Calculated properties

LiV4O10 (Pmn2_1, #31)
functional: r²SCAN+U
total spin moment: 0.00 μB/formula unit